DFT results

With r2SCAN, we obtain for rocksalt niobium(IV) carbide (NbC) in Fm-3m, no. 225 a specific heat capacity at 300 K of 0.366 J g⁻¹ K⁻¹ and an electronic contribution to the heat capacity of 0.6 J/(mol K). With r2SCAN, quasi-harmonic to first order, at constant pressure, with the electrons' part, if any, we obtain for CaZrO₂ in P6₃/mmc, no. 194 a constant-pressure heat capacity Cp at 300 K computed with the r2SCAN functional of 82.0 J/(mol K).